Simulation summary

With r²SCAN, we obtain for NiCoPd2Te6 [R3] a Θ_CW of 137 K. With r²SCAN, we obtain for Ta2NbGa [P4/mmm] an E_f of -0.19 eV atom⁻¹. With HSE06, we obtain for TaVGa [Imma] (+1% biaxial strain parallel to (100), zero out-of-plane strain) (remark: without LO-TO splitting) a highest optical phonon frequency at Γ of 389 1/cm. With r²SCAN+rVV10, we obtain for TlSnAsSe3 [P21/m] a calculated energy gap of 0.25 eV. With r²SCAN, we obtain for helium at an interstitial site in GaSi3C3N [Pm] a change in the cell's net magnetic moment due to a single helium interstitial of 0.00 μB. Calculations on NaPd3Ge2 [Imma] with r²SCAN yield a Pd 4d orbital occupancy per atom of 9.4, a mean energy of the filled palladium 4d states measured from the Fermi level of -3.38 eV, a Ge 4s orbital occupancy per atom of 1.4, a mean energy of the filled germanium 4s states measured from the Fermi level of -9.48 eV, a Ge 4p orbital occupancy per atom of 2.9 and a mean energy of the filled germanium 4p states measured from the Fermi level of -3.82 eV. With r²SCAN with HSE06 band edges, we obtain for a sulfur antisite on the mercury site in Mg3HgS4 [Pmn2_1] an E_ZPL (hole capture, initial charge -1) of 2.09 eV, an E_rel (h⁺ capture at q = -1) of 1.01 eV, a mean phonon energy ħω for hole capture at q = -1 of 20 meV, a Huang–Rhys factor (lower bound) for hole capture in the -1 charge state of 51.8, a classical energy barrier for hole capture by multiphonon emission at charge -1 of 0.29 eV and a PL peak position for radiative hole capture by the -1 charge state of 1.08 eV. With rev-vdW-DF2, we obtain for Hf2Pt4Se8TeS3 [P1] an E_f of -0.66 eV atom⁻¹. Calculations on the neutral sulfur vacancy in WMoS4 [Pm] (S-rich limit) with HSE06+D3 yield a formation enthalpy of 3.37 eV. With r²SCAN with HSE06 band edges, we obtain for a vanadium-for-magnesium substitution in La3MgAlS7 [P6_3] (in the growth regime where the defect forms most readily) (remark: further charges may be stable) an energy of defect formation with the Fermi level at the gap centre of 0.11 eV. Calculations on LaRh2Al9 [I4_1/amd] with r²SCAN yield a plasma frequency ω_p of 2.27 eV, a root mean square (RMS) electron velocity on the Fermi surface of 2.93 ×10⁵ m/s, a ρ_0λ product of 31.2 ×10⁻¹⁶ Ω m², a lowest plasma frequency ω_p of 1.75 eV, a ħω_p (max) of 3.04 eV and a resistivity–mean free path product along the best axis of 18.8 ×10⁻¹⁶ Ω m². With r²SCAN+rVV10, we obtain for Ge4SeS3 [Pm] a mean Ge Bader volume of 19.0 Å³, a mean Se Bader volume of 29.9 Å³ and a mean S Bader volume of 26.5 Å³. With r²SCAN+rVV10, we obtain for SrCa2SnN [P4/mmm] an imaginary part of the dielectric constant due to interband transitions at 3 eV of 5.5 and an imaginary part of the dielectric constant due to interband transitions at 5 eV of 5.4. Calculations on Y2GeO4(CO3) [P-1] with r²SCAN shifted to the HSE06 gap yield a direct absorption onset at α = 1 μm⁻¹ of 6.60 eV, a calculated absorption onset energy minus bandgap of 0.36 eV, a direct absorption onset at α = 10 μm⁻¹ of 7.40 eV, a direct optical absorption coefficient α at λ = 589 nm of 0.00 per μm and a photovoltaic efficiency limit of a 0.5 μm film from direct optical transitions of 0.0 %. With r²SCAN + SOC, we obtain for p-type conduction in B1 LuN (remark: The undoped crystal's own electrons and holes change the coefficient by 10 μV/K or more up to 10¹⁹ per cm³ at 300 K, up to 10²⁰ at 600 K and up to 10²⁰ at 900 K, and the second set's often at heavier doping and lower temperature too. Those values, of which some even have their sign reversed, hang on the gap, and on giving electrons and holes the same relaxation time. r2SCAN usually makes a gap too narrow) a thermoelectric power at 300 K and a carrier density of 1e+18 cm⁻³ of 82 uV/K, a thermoelectric power at 300 K and a carrier density of 1e+19 cm⁻³ of 293 uV/K, a thermoelectric power at 300 K and a carrier density of 1e+20 cm⁻³ of 129 uV/K and a thermoelectric power at 300 K and a carrier density of 1e+21 cm⁻³ of 35 uV/K. Calculations on Ba2Nb5O9 [P4/mmm] with r²SCAN yield an E_f of -2.82 eV atom⁻¹. With r²SCAN, we obtain for Sr4Zn3Al(001) [Pmm2] (Sr termination above Zn, Zn, Sr and Sr) an E_vac − E_F of 2.18 eV. Calculations on SnPtO4 [I4_1md] with HSE06 yield a calculated smallest direct gap of 2.674 eV. Calculations on NiTi3N4 [P2_1/m] (double counting: fixed, bands: pbesol, kelvin: 600) with PBEsol+DMFT at 600 K with a fixed double counting yield a magnetic-ion contribution to the states at the poorer edge of the DMFT gap (0 if there is no gap or a wide band sets it) of 0.00 %. Calculations on Li2Mn3GaO8 [C2/m] with HSE06 yield a maximum magnitude of the atomic-sphere moment μ(Mn) of 3.36 μB. Calculations on Ca2PdO4 [Pbam] with r²SCAN yield a specific heat capacity at constant volume c_V (T = 298 K) of 0.544 J/(g K). With HSE06, we obtain for Sm3NiAlO7 [P63] (remark: 4f levels left out) a calculated smallest direct gap of 4.97 eV. Calculations on the (311) surface of Zr2Co6B [Fm-3m] with r²SCAN yield an E_vac − E_F of 3.98 eV. With r²SCAN+rVV10 with HSE06 band edges, we obtain for hexagonal InGaO3 (0001) grown on hexagonal K3Sb (0001) a VBO (InGaO3 − K3Sb) of -3.44 eV and a CBO (InGaO3 − K3Sb) of -1.01 eV.